Simulation summary

Calculations on orthorhombic Sn$_{3}$Sb$_{2}$Se$_{6}$ in Pnma with r²SCAN yield a unit cell volume of 1261 Å³, a number of atoms in the cell of 44 and a volume per atom of 28.67 Å³. With r2SCAN+D3(BJ)-ATM, we obtain for WHf<sub>3</sub>CN<sub>3</sub> in Amm2, orthorhombic a unit cell volume (16 atoms) of 181.7 Å³. With GGA-PBEsol, we obtain for rhombohedral Ti$_{2}$W$_{2}$C$_{3}$ in R$\bar{3}$m a unit cell volume (hexagonal axes, 21 atoms) of 236.4 Å³ and a volume per atom of 11.26 Å³. With r²SCAN, we obtain for orthorhombic Ga$_{3}$AlSb$_{3}$As in Amm2 a unit cell volume of 440.8 Å³ and a number of formula units Z of 2. With GGA-PBE, we obtain for cubic Hf$_{3}$TiN$_{4}$ in Pm$\bar{3}$m a unit cell volume of 90.65 Å³, a number of atoms in the cell of 8 and a volume per atom of 11.33 Å³. With PBE+D3, we obtain for Li4BaSe2I2 in P4/mmm a unit cell volume (Z = 1) of 265.9 Å³ and a volume per atom of 29.55 Å³. With N12, we obtain for chalcopyrite copper indium diselenide in I$\bar{4}$2d a unit cell volume (16 atoms) of 389.2 Å³. Calculations on rhombohedral plutonium trichloride in R$\bar{3}$ with r2SCAN+rVV10 yield a unit cell volume (hexagonal axes) of 768.7 Å³ and a number of atoms in the cell of 24. Calculations on orthorhombic HfCrB$_{4}$ in Cmmm with r²SCAN yield a unit cell volume of 213.1 Å³ and a number of atoms in the cell of 24. Calculations on cubic LuWF$_{6}$ in Fm$\bar{3}$m with r²SCAN yield a unit cell volume of 579.0 Å³ and a number of formula units Z of 4. Calculations on orthorhombic CdZn$_{3}$Te$_{4}$ in Amm2 with Stillinger-Weber (force field) yield a unit cell volume (16 atoms) of 475.1 Å³. Calculations on rhombohedral Cd$_{2}$SSe in R3m with AM05 yield a unit cell volume (hexagonal axes) of 325.5 Å³ and a number of formula units Z of 3.